Computed values

With DFT (r2SCAN), we obtain for Mn<sub>4</sub>Pd<sub>5</sub>Cu (Pmmm, #47) (remark: metallic, and in good metals electrons carry most of the heat) a K/μ of 2.18, a longitudinal elastic wave velocity (v<sub>l</sub>) of 5.03 km s⁻¹, a transverse sound velocity of 2.68 km s⁻¹, an average speed of sound of 2.99 km s⁻¹, a T<sub>D</sub> of 366 K and a glass limit of κ<sub>lat</sub> of 0.98 W m⁻¹ K⁻¹.
With DFT (r2SCAN), we obtain for Ag<sub>2</sub>ScNpO<sub>6</sub> (P2<sub>1</sub>/c, #14) an energy above hull (E<sub>hull</sub>) of 46 meV atom⁻¹, a cohesive energy per atom of 5.31 eV/atom, a density of 7.66 g/cm3 and a ΔE<sub>f</sub> with SOC of -2.228 eV/atom.
With DFT (r2SCAN), we obtain for VNi<sub>9</sub>Ge<sub>2</sub> (P4/mmm, #123) a ρλ product along the least favorable axis of 50.5 ×10⁻¹⁶ Ω m².
Calculations on InGaAl2O6 (C2/c) with PBEsol, with HSE06's band energies yield an acoustic phonon contribution to electron resistivity (to the nearest 5%) of 0.00 %, an electron momentum relaxation time of 25 fs, a μ<sub>n</sub> from full matrix elements, maximum over axes of 130 cm² V⁻¹ s⁻¹, a magnitude of the Seebeck coefficient at an electron concentration of 10¹⁸ cm⁻³ in that model of 320 uV/K, a HSE06 electron DOS effective mass of 0.36 m0 and a magnitude of the Seebeck coefficient at a hole concentration of 10¹⁸ cm⁻³ in that model of 600 uV/K.
Calculations on MgZrIrAl (F-43m, #216) with DFT (r2SCAN) yield an energy separation between the two highest valence bands of 0.00 eV.
With DFT (r2SCAN), we obtain for C<sub>8</sub>H<sub>6</sub>CrO<sub>4</sub> (P-1, #2) (remark: doubtful: it includes the strain energy of another functional's geometry) a ΔH<sub>f</sub> of -0.4 eV/atom.
With HSE06+D3, we obtain for CCl<sub>3</sub>F<sub>3</sub>Ge (C2/m, #12) (+3% uniaxial deformation along [100]) a calculated smallest valence-to-conduction band gap at the same k-point of 6.501 eV.
With DFT (r2SCAN), we obtain for Zr<sub>2</sub>TiNi<sub>4</sub>Sb<sub>4</sub> (I-42m, #121) (at a temperature of 300 K) a third-order force as a percentage of the second-order force for classical thermal displacements of 14, a four-phonon share of heat-carrying phonon scattering in per cent of 2 and a percentage contribution of tunneling to thermal conductivity of 2.